Computed values

formula, space group, theory, result
MgAl2SiN4, I-42m, DFT-r2SCAN, "effective mass of holes in the a–b plane 3.0 m_e; c-axis hole mass m_h,c 2.0 m_e"
Na2Cd2OsO6, C2/m, DFT-r2SCAN, "b-axis hole effective mass 0.70 m_e; a-axis hole mass m_h,a 0.71 m_e; out-of-plane hole effective mass (⊥ ab) 22 m_e"
C14H10O8, C2/c, r2SCAN+rVV10, "c-axis hole mass m_h,c 1.5 m_e; b-axis hole effective mass 2.5 m_e"
NiSe2O5, C2/c, r2SCAN+U+rVV10, m_h at 10° to the (100) plane normal 3.0 m_e; b-axis hole effective mass 5.3 m_e; hole band mass in a direction inclined at 10° to [001] 7.2 m_e
BaCaTe2, Pmmn, r2SCAN+rVV10, "b-axis hole effective mass 0.44 m_e; c-axis hole mass m_h,c 0.74 m_e; a-axis hole mass m_h,a 0.78 m_e"
C46H26Cl6, P-1, r2SCAN+rVV10, b-axis hole effective mass 0.080 m_e
CsIn2NpI6, R3, r2SCAN+rVV10, "effective mass of holes in the a–b plane 0.67 m_e; c-axis hole mass m_h,c 0.90 m_e"
AgBiCdF6, P-6, DFT-r2SCAN, "effective mass of holes in the a–b plane 46 m_e; c-axis hole mass m_h,c 7.0 m_e"